First-principles data

At the r2SCAN+rVV10 level, Ti₄Te₅ (space group C2/m, no. 12) shows a cell volume of 885.2 Å³ and a number of atoms in the cell of 36. According to PBEsol, Sc₃AlN₄ (space group Amm2, no. 38) has a cell volume of 218.3 Å³ and a number of formula units Z of 2.